{"formula": "Ir(111) on SrO-ended SrTiO3(001) (cubic perovskite structure)", "xc": "r2SCAN+rVV10", "remark": "the interface didn't stay intact; this method failed a lab check: a work of adhesion's change between two substrates", "work of separation [J m-2]": 0.98, "interfacial work of adhesion (bounded above by 2γ of the metal) [J m-2]": 0.98, "contact angle (CA) [deg]": 131}
{"formula": "bct In(001)/cubic Nb3Ge(100)", "xc": "r2SCAN+rVV10", "work of separation [J m-2]": 2.52, "d_min (film–substrate) [angstrom]": 2.77, "contact potential difference Φ(In) − Φ(Nb3Ge) [eV]": 0.26}
{"formula": "orthorhombic PbO(100)/trirutile-type Bi2MgO6(101)", "xc": "r2SCAN+rVV10", "work of separation [J m-2]": 0.478, "d_min (film–substrate) [angstrom]": 2.74}
{"formula": "F-43m CuBr(110) on F-43m GaP(110)", "xc": "r2SCAN+rVV10", "work of separation [J m-2]": 1.15, "closest approach of atoms across the junction [angstrom]": 2.16, "interface dipole barrier [eV]": -0.14}